First-principles data

| compound | space group | functional | result |
|---|---|---|---|
| La₁₂Co₅Ge | Immm | DFT (r2SCAN) | mean Bader basin volume (La) 28.2 Å³; mean Bader basin volume (Co) 23.3 Å³; mean Bader basin volume (Ge) 39.4 Å³ |
| CaCuZn | C2/m | DFT (r2SCAN) | mean Bader basin volume (Ca) 14.4 Å³; mean Bader basin volume (Cu) 21.8 Å³; mean Bader basin volume (Zn) 22.1 Å³ |
| Ag₂Pd₃Te₈ | C2/m | r2SCAN+rVV10 | mean Bader basin volume (Ag) 20.9 Å³; mean Bader basin volume (Pd) 18.5 Å³; mean Bader basin volume (Te) 30.0 Å³ |
| Sr₂Sn₃ | P4/mbm | DFT (r2SCAN) | mean Bader basin volume (Sr) 21.5 Å³; mean Bader basin volume (Sn) 39.9 Å³ |
| TaNb3Mo | P-1 | DFT (r2SCAN) | mean Bader basin volume (Ta) 18.3 Å³; mean Bader basin volume (Nb) 16.8 Å³; mean Bader basin volume (Mo) 18.7 Å³ |
| Ga₄AsP₃ | P4̄3m | DFT (r2SCAN) | mean Bader basin volume (Ga) 15.2 Å³; mean Bader basin volume (As) 27.7 Å³; mean Bader basin volume (P) 26.1 Å³ |
| C₁₄H₁₅NO₄ | P1̄ | r2SCAN+rVV10 | mean Bader basin volume (C) 8.3 Å³; mean Bader basin volume (H) 5.8 Å³; mean Bader basin volume (O) 16.8 Å³; mean Bader basin volume (N) 11.4 Å³ |
| Sr3RhCu3 | C2/m | DFT (r2SCAN) | mean Bader basin volume (Sr) 22.0 Å³; mean Bader basin volume (Rh) 27.8 Å³; mean Bader basin volume (Cu) 27.1 Å³ |
| Li₃YSc₂Te₆ | C2/m | r2SCAN+rVV10 | mean Bader basin volume (Li) 4.2 Å³; mean Bader basin volume (Y) 16.0 Å³; mean Bader basin volume (Sc) 11.9 Å³; mean Bader basin volume (Te) 44.6 Å³ |
| Sr₂YTaO₆ (strontium yttrium tantalate) | C2/m | DFT (r2SCAN) | mean Bader basin volume (Sr) 16.8 Å³; mean Bader basin volume (Y) 11.9 Å³; mean Bader basin volume (Ta) 8.9 Å³; mean Bader basin volume (O) 14.5 Å³ |
| Ca₂Ir₅Si₄ | Fmmm | DFT (r2SCAN) | mean Bader basin volume (Ca) 13.3 Å³; mean Bader basin volume (Ir) 23.8 Å³; mean Bader basin volume (Si) 11.2 Å³ |
| Cr₃(PO₄)₄ | Cccm | r2SCAN+U+rVV10 | mean Bader basin volume (Cr) 7.2 Å³; mean Bader basin volume (P) 2.8 Å³; mean Bader basin volume (O) 15.1 Å³ |
| CaMn3Br8 | R-3m | r2SCAN+U+rVV10 | mean Bader basin volume (Ca) 13.1 Å³; mean Bader basin volume (Mn) 12.4 Å³; mean Bader basin volume (Br) 35.8 Å³ |
| Mg₃Ir₄Ge₄ | Immm | DFT (r2SCAN) | mean Bader basin volume (Mg) 5.5 Å³; mean Bader basin volume (Ir) 24.5 Å³; mean Bader basin volume (Ge) 15.3 Å³ |
| SrGeSeO₆ | P3̄1c | DFT (r2SCAN) | mean Bader basin volume (Sr) 17.4 Å³; mean Bader basin volume (Ge) 6.1 Å³; mean Bader basin volume (Se) 6.3 Å³; mean Bader basin volume (O) 13.9 Å³ |
| Mg5Rh2Zn5 | C2/m | DFT (r2SCAN) | mean Bader basin volume (Mg) 6.5 Å³; mean Bader basin volume (Rh) 26.2 Å³; mean Bader basin volume (Zn) 23.0 Å³ |
| Sc₂CrGaC | P4/mmm | DFT (r2SCAN) | mean Bader basin volume (Sc) 11.0 Å³; mean Bader basin volume (Cr) 14.8 Å³; mean Bader basin volume (Ga) 28.6 Å³; mean Bader basin volume (C) 14.6 Å³ |
| Gd₃PdAl₃Ge₂ | P6̄2m | DFT (r2SCAN) | mean Bader basin volume (Gd) 18.1 Å³; mean Bader basin volume (Pd) 29.1 Å³; mean Bader basin volume (Al) 13.8 Å³; mean Bader basin volume (Ge) 28.7 Å³ |
| PtI₃Br | Cc | r2SCAN+rVV10 | mean Bader basin volume (Pt) 18.1 Å³; mean Bader basin volume (I) 37.0 Å³; mean Bader basin volume (Br) 35.3 Å³ |
| Ta₅Ga₁₃ | Cmmm | DFT (r2SCAN) | mean Bader basin volume (Ta) 16.1 Å³; mean Bader basin volume (Ga) 15.6 Å³ |
| TlBiPa₂O₈ | I4̄ | DFT (r2SCAN) | mean Bader basin volume (Tl) 15.4 Å³; mean Bader basin volume (Bi) 16.3 Å³; mean Bader basin volume (Pa) 15.2 Å³; mean Bader basin volume (O) 12.6 Å³ |
| Na₂Ca₃PuO₆ | C2/m | r2SCAN+U | mean Bader basin volume (Na) 8.1 Å³; mean Bader basin volume (Ca) 11.7 Å³; mean Bader basin volume (Pu) 16.5 Å³; mean Bader basin volume (O) 16.1 Å³ |
| GdMoO₄Br | P1̄ | DFT (r2SCAN) | mean Bader basin volume (Gd) 14.9 Å³; mean Bader basin volume (Mo) 10.8 Å³; mean Bader basin volume (O) 16.1 Å³; mean Bader basin volume (Br) 36.0 Å³ |
| Mg2NiRhGe2 | Ibam | DFT (r2SCAN) | mean Bader basin volume (Mg) 6.3 Å³; mean Bader basin volume (Ni) 14.2 Å³; mean Bader basin volume (Rh) 19.6 Å³; mean Bader basin volume (Ge) 25.5 Å³ |
| K2Pd3PaS6 | Fmmm | DFT (r2SCAN) | mean Bader basin volume (K) 22.0 Å³; mean Bader basin volume (Pd) 19.9 Å³; mean Bader basin volume (Pa) 18.4 Å³; mean Bader basin volume (S) 27.8 Å³ |
| CaNb(BO3)2 | R-3 | DFT (r2SCAN) | mean Bader basin volume (Ca) 11.9 Å³; mean Bader basin volume (Nb) 10.4 Å³; mean Bader basin volume (B) 1.6 Å³; mean Bader basin volume (O) 14.2 Å³ |
| CaAgP | P6̄2m | DFT (r2SCAN) | mean Bader basin volume (Ca) 13.3 Å³; mean Bader basin volume (Ag) 20.6 Å³; mean Bader basin volume (P) 25.8 Å³ |
| Ba₂MgHfS₅ | Cmc2₁ | r2SCAN+rVV10 | mean Bader basin volume (Ba) 25.7 Å³; mean Bader basin volume (Mg) 6.2 Å³; mean Bader basin volume (Hf) 12.8 Å³; mean Bader basin volume (S) 31.2 Å³ |
| Ti₂MnIr₂ZnAl₂ | P4̄m2 | DFT (r2SCAN) | mean Bader basin volume (Ti) 9.1 Å³; mean Bader basin volume (Mn) 14.0 Å³; mean Bader basin volume (Ir) 26.4 Å³; mean Bader basin volume (Zn) 14.1 Å³; mean Bader basin volume (Al) 5.8 Å³ |
| La₅RhAg₂ | Pnma | DFT (r2SCAN) | mean Bader basin volume (La) 27.6 Å³; mean Bader basin volume (Rh) 30.9 Å³; mean Bader basin volume (Ag) 34.9 Å³ |
| Zr₆CN₃ | R3 | DFT (r2SCAN) | mean Bader basin volume (Zr) 15.7 Å³; mean Bader basin volume (C) 14.9 Å³; mean Bader basin volume (N) 12.6 Å³ |
| CaPtCuAl₅ | Imm2 | DFT (r2SCAN) | mean Bader basin volume (Ca) 14.3 Å³; mean Bader basin volume (Pt) 38.6 Å³; mean Bader basin volume (Cu) 28.6 Å³; mean Bader basin volume (Al) 12.0 Å³ |